DFT results

Bi4Cd2YbSr in I4mm was studied in r2SCAN+rVV10, where its formation energy relative to the convex hull equals 5 meV atom⁻¹, its E_coh per atom equals 2.67 eV atom⁻¹, its D(EF) equals 0.32 per eV per atom, its Sommerfeld constant without mass enhancement equals 6.00 mJ/(mol K²), its crystallographic density Dx equals 9.35 g/cm^3 and its formation energy per atom including spin-orbit coupling equals -0.523 eV atom⁻¹. Within r2SCAN+rVV10, Sb3TeS6 in P21/m is found to have a formation energy relative to the convex hull of 102 meV atom⁻¹, an E_coh per atom of 3.07 eV atom⁻¹, a D(EF) of 0.05 per eV per atom, a Sommerfeld constant without mass enhancement of 1.1 mJ/(mol K²), a crystallographic density Dx of 4.29 g/cm^3 and a formation energy per atom including spin-orbit coupling of -0.130 eV atom⁻¹. Within DFT-r2SCAN, La2CoGa7 in P-4m2 is found to have a formation energy relative to the convex hull of 46 meV atom⁻¹, an E_coh per atom of 3.79 eV atom⁻¹, a D(EF) of 0.32 per eV per atom, a Sommerfeld constant without mass enhancement of 7.5 mJ/(mol K²) and a crystallographic density Dx of 6.99 g/cm^3. ordered Hf1.5Zr0.5Rh in P4mm was studied in DFT-r2SCAN, where its formation energy relative to the convex hull equals 10 meV atom⁻¹, its E_coh per atom equals 6.57 eV atom⁻¹, its D(EF) equals 0.69 per eV per atom, its Sommerfeld constant without mass enhancement equals 4.86 mJ/(mol K²), its crystallographic density Dx equals 12.29 g/cm^3 and its formation energy per atom including spin-orbit coupling equals -0.635 eV atom⁻¹. Zn11RhMg17 in Cm was studied in DFT-r2SCAN, where its formation energy relative to the convex hull equals 29 meV atom⁻¹, its E_coh per atom equals 1.87 eV atom⁻¹, its D(EF) equals 0.28 per eV per atom, its Sommerfeld constant without mass enhancement equals 19.1 mJ/(mol K²) and its crystallographic density Dx equals 3.94 g/cm^3. Within DFT-r2SCAN, SrAg3Ge2 in C2/m is found to have a formation energy relative to the convex hull of 76 meV atom⁻¹, an E_coh per atom of 3.25 eV atom⁻¹, a D(EF) of 0.47 per eV per atom, a Sommerfeld constant without mass enhancement of 6.72 mJ/(mol K²) and a crystallographic density Dx of 7.26 g/cm^3. Within DFT-r2SCAN, Cu3Ni in I4/mmm is found to have a formation energy relative to the convex hull of 24 meV atom⁻¹, an E_coh per atom of 4.06 eV atom⁻¹, a D(EF) of 0.34 per eV per atom, a Sommerfeld constant without mass enhancement of 3.24 mJ/(mol K²) and a crystallographic density Dx of 9.31 g/cm^3. In3Pt2MgBa2 in Cm was studied in DFT-r2SCAN, where its formation energy relative to the convex hull equals 19 meV atom⁻¹, its E_coh per atom equals 3.81 eV atom⁻¹, its D(EF) equals 0.43 per eV per atom, its Sommerfeld constant without mass enhancement equals 8.08 mJ/(mol K²), its crystallographic density Dx equals 8.01 g/cm^3 and its formation energy per atom including spin-orbit coupling equals -0.748 eV atom⁻¹. Within PBEsol+DMFT, VP in P-6m2 is found to have a Sommerfeld coefficient γ of 1.690 mJ/(mol K²). Within PBEsol+DMFT, Ru7Ir in I4/mmm (on the lattice of Fe7Ir) is found to have a Sommerfeld coefficient γ of 29.880 mJ/(mol K²). Within DFT-r2SCAN, Ga3AuSr3Ge2 in P-62m is found to have a formation energy relative to the convex hull of 114 meV atom⁻¹, an E_coh per atom of 3.36 eV atom⁻¹, a D(EF) of 0.21 per eV per atom, a Sommerfeld constant without mass enhancement of 4.50 mJ/(mol K²), a crystallographic density Dx of 6.39 g/cm^3 and a formation energy per atom including spin-orbit coupling of -0.574 eV atom⁻¹. Within r2SCAN+U, Rb2NaMoF6 in Fm-3m is found to have a vibrational contribution to the entropy at 50 K of 40 J/(mol K), a vibrational contribution to the entropy at 100 K of 115 J/(mol K), a vibrational contribution to the entropy at 200 K of 235 J/(mol K), a vibrational contribution to the entropy at 298 K of 319 J/(mol K), a vibrational contribution to the entropy at 600 K of 483 J/(mol K) and a vibrational contribution to the entropy at 1000 K of 608 J/(mol K). Within DFT-r2SCAN, In9Ni4Dy11 in Cmmm is found to have a formation energy relative to the convex hull of 0.0 meV atom⁻¹, a D(EF) of 0.50 per eV per atom, a Sommerfeld constant without mass enhancement of 28.1 mJ/(mol K²) and a crystallographic density Dx of 9.07 g/cm^3. Within first-order quasi-harmonic phonons in HSE06 (with r2SCAN's k-mesh correction), MgZrO3 in R-3 is found to have a HSE06 direction-averaged linear CTE at 300 K of 8.7 10⁻⁶/K, a linear expansion coefficient α averaged over 300–1000 K with the HSE06 hybrid functional of 10.3 10⁻⁶/K, a HSE06-calculated mean Grüneisen constant at 300 K of 1.42, a HSE06-calculated thermal pressure slope αV·KT at 300 K of 3.88 MPa/K, a HSE06 bulk modulus (Reuss average) at 300 K of 146.6 GPa and a HSE06 isobaric heat capacity at 300 K of 96.5 J/(mol K). Within DFT-r2SCAN, AuAl2 with Pt on 1 of 7 Au sites and Zn on 4 of 14 Al sites is found to have a volume change on formation from the elements of 12.0 %, an enthalpy of formation from the elements of -0.458 eV/atom and an E(compound) − E(competing phases) of 0.016 eV/atom. Within DFT-r2SCAN, LiCuO in I4/mmm is found to have a vibrational contribution to the entropy at 50 K of 4.8 J/(mol K), a vibrational contribution to the entropy at 100 K of 16.8 J/(mol K), a vibrational contribution to the entropy at 200 K of 41.1 J/(mol K), a vibrational contribution to the entropy at 298 K of 61.8 J/(mol K), a vibrational contribution to the entropy at 600 K of 107.1 J/(mol K) and a vibrational contribution to the entropy at 1000 K of 143.7 J/(mol K). Y2LaAs2 in P4/mbm was studied in r2SCAN+rVV10, where its formation energy relative to the convex hull equals 120 meV atom⁻¹, its E_coh per atom equals 5.15 eV atom⁻¹, its D(EF) equals 0.35 per eV per atom, its Sommerfeld constant without mass enhancement equals 4.10 mJ/(mol K²) and its crystallographic density Dx equals 6.18 g/cm^3. A (001) film of CrHfP (approximately 8 Å thick) was studied in PBEsol+DMFT, where its Sommerfeld coefficient γ equals 7.038 mJ/(mol K²). Within r2SCAN+rVV10, Bi2Ag2SrBa in P-3m1 is found to have a formation energy relative to the convex hull of 0.0 meV atom⁻¹, an E_coh per atom of 3.36 eV atom⁻¹, a D(EF) of 0.006 per eV per atom, a Sommerfeld constant without mass enhancement of 0.078 mJ/(mol K²), a crystallographic density Dx of 7.67 g/cm^3 and a formation energy per atom including spin-orbit coupling of -0.737 eV atom⁻¹. Within DFT-r2SCAN, Pt4RhY in Cmmm is found to have a formation energy relative to the convex hull of 29 meV atom⁻¹, an E_coh per atom of 6.07 eV atom⁻¹, a D(EF) of 0.56 per eV per atom, a Sommerfeld constant without mass enhancement of 7.92 mJ/(mol K²), a crystallographic density Dx of 15.19 g/cm^3 and a formation energy per atom including spin-orbit coupling of -0.676 eV atom⁻¹. Al8Ni4CoMn3 in I4/mmm was studied in PBEsol+DMFT, where its Sommerfeld coefficient γ equals 150.78 mJ/(mol K²). CuMgSe2O6 in C2/m was studied in DFT-r2SCAN, where its vibrational contribution to the entropy at 50 K equals 16 J/(mol K), its vibrational contribution to the entropy at 100 K equals 55 J/(mol K), its vibrational contribution to the entropy at 200 K equals 136 J/(mol K), its vibrational contribution to the entropy at 298 K equals 204 J/(mol K), its vibrational contribution to the entropy at 600 K equals 352 J/(mol K) and its vibrational contribution to the entropy at 1000 K equals 472 J/(mol K). Within PBEsol+DMFT, Au5Ni in Cmmm is found to have a Sommerfeld coefficient γ of 12.108 mJ/(mol K²). Ni5V in Cmmm was studied in PBEsol+DMFT, where its Sommerfeld coefficient γ equals 18.912 mJ/(mol K²).